Computed values

DFT (r2SCAN) run on vacancy-ordered double perovskite Rb2PtCl6 (space group Fm-3m) finished: volume of the unit cell (Z = 4) = 996.1 Å³